DFT-PBEsol predicts that tetragonal AlFe2Ge in I4/mmm, tetragonal has an E_form of -0.32 eV per atom.
hybrid DFT (HSE06) gives K2NaLiTe2 in Ibam a calculated smallest valence-to-conduction band separation at the same k-point of 3.09 eV, a calculated E_gap with SO coupling of 2.83 eV and a calculated lowest direct energy gap with spin–orbit effects of 2.83 eV.
r2SCAN+U+rVV10 and HSE06 gives CrO(OH) in R3m (remark: signs depend on the cell's orientation) a piezoelectric stress coefficient e15 of 0.13 C/m2, a piezoelectric stress coefficient e22 of -0.04 C/m2, a piezoelectric stress coefficient e31 of 1.25 C/m2 and a piezoelectric stress coefficient e33 of 4.08 C/m2.
hybrid DFT (HSE06) predicts that orthorhombic ordered EuPd2As0.5P1.5 in Amm2, orthorhombic has a total magnetic moment per atom of 1.37 Bohr magnetons per atom.
hybrid DFT (HSE06) gives the Sn(In) defect in hexagonal InMg3 in P6_3/mmc, hexagonal (1 in every 12 substituted) (remark: doubtful) a substitutional energy of -0.09 eV.
DFT (r2SCAN) predicts that the (110) surface of HoAu4 in I4/m (ending in Au over Au and Ho) has an electron work function of 4.80 eV.
hybrid DFT (HSE06) predicts that monoclinic Al2GaTe3 in C2/m, monoclinic has a calculated bandgap in the monolayer limit of 2.38 eV.
r2SCAN+U+rVV10 gives Ni(PF6)2 in P-1 a shear modulus μ of 21.7 GPa, an E-modulus of 53.0 GPa, a Poisson ratio (ν) of 0.22, a theoretical density of 3.59 g cm⁻³, a bulk modulus of elasticity of 29.6 GPa and a universal elastic anisotropy (A_U) of 0.90.
DFT (r2SCAN) predicts that orthorhombic Ti2ZrSi in Cmcm, orthorhombic has a volume per atom of 17.8 Å³ per atom.
DFT (r2SCAN) predicts that hexagonal Al2Ni3La in P6/mmm, hexagonal has an ε″ (interband, 0.5 eV) of 58, an ε″ (interband, 0.75 eV) of 41, an ε″ (interband, 1 eV) of 28, an ε″ (interband, 1.25 eV) of 22, an ε″ (interband, 1.5 eV) of 17 and an ε″ (interband, 2 eV) of 11.
DFT (r2SCAN) predicts that tetragonal NiCo2La4 in I-42d, tetragonal has a CIELAB lightness of 83, a CIELAB a* (+ red, − green) of 3, a b* (CIELAB color) of 1 and a CIELAB chroma C* of 3.
DFT (r2SCAN) gives monoclinic Mg3Te2Se in Cc, monoclinic a shear modulus μ of 15 GPa and an E-modulus of 40 GPa.
DFT (r2SCAN) predicts that Sr3Ga10TiO20 in C2/m has a m_h* (∥ b) of 1.7 m0, a hole mass 31° off the ab-plane normal of 22 m0 and a m_h* at 15° from [10−1] of 42 m0.
PET-OMat-S (machine-learned potential) gives trigonal Zn3BeMg2Te6 in P3m1, trigonal a lowest optical-branch frequency at the BZ center (negative for an imaginary mode) of 23.28 cm^-1, an average κ_L at 300 K of 7.168 W/mK, a lattice thermal conductivity perpendicular to the c axis at 300 K of 7.583 W/mK, a lattice thermal conductivity in the c direction at 300 K of 6.339 W/mK and a mean phonon thermal conductivity κ_ph at 300 K, excluding phonon-isotope scattering of 7.386 W/mK.
r2SCAN+rVV10 gives monoclinic AlYSe3 in Pm, monoclinic an E above hull of 64 meV atom⁻¹, a cohesive energy of the solid of 4.77 eV per atom and a theoretical density of 3.78 g cm⁻³.
r2SCAN+rVV10 with HSE06 band edges gives Ho on Y's site in YCuTe2 in P3m1 (in the growth that favours it most) an E_form at the VBM (q = 0) of 0.05 eV.
rSCAN predicts that rhombohedral Al4Ni2CuIr in R-3m, rhombohedral has a calculated electronic band gap of 0.00 eV.
DFT (r2SCAN) predicts that the (11-20) facet of rhombohedral Sc7NiCl12 in R-3, rhombohedral (Cl-terminated, with Cl and Cl beneath, from the bulk band edges) has a surface IP of 3.84 eV.
r2SCAN+rVV10 with HSE06 band edges predicts that Fm-3m NaF(100) on P-4m2 HgCdTe2(100) [zincblende (110)], fit 4 has a valence-band edge of NaF above that of HgCdTe2 of -4.50 eV and a conduction-band edge of NaF above that of HgCdTe2 of 3.90 eV.
DFT-PBEsol gives Sc2InAlN4 in Cmmm (remark: doubtful) an average high-frequency dielectric constant of 10.08 and a n_∞ (orientational average) of 3.175.
HSE06 with spin–orbit coupling predicts that p-type carriers in wurtz-stannite ZnCu2SiS4 has a maximum power factor divided by relaxation time at 300 K of 6.4 ×10¹⁰ W/(m K² s), a maximum power factor divided by relaxation time at 600 K of 24 ×10¹⁰ W/(m K² s) and a maximum power factor divided by relaxation time at 900 K of 42 ×10¹⁰ W/(m K² s).
r2SCAN+rVV10 shifted to the HSE06 gap gives trigonal C6H15BrN3NaO3 in P31c, trigonal a RI (long-wavelength limit) of 1.64, an optical dielectric constant of 2.70, a n(589 nm) of 1.66, a Δn(λ → ∞) of 0.002, a birefringence at 589 nm of 0.002 and an Abbe's number of 59.
r2SCAN shifted to the HSE06 gap gives tetragonal CuNa2CsO2 in I4/mmm, tetragonal a direct absorption edge (α = 1 μm⁻¹) of 3.92 eV, a calculated optical absorption onset relative to E_g of 0.39 eV, a direct absorption edge (α = 10 μm⁻¹) of 4.50 eV, an α at 589 nm (direct transitions only) of 0.00 per μm and a maximum theoretical PV efficiency for a 0.5-micrometer-thick absorber (direct absorption only) of 0.1 %.
DFT (r2SCAN) predicts that YIn/c-BN(110) has a γ_int of 2.41 J/m^2.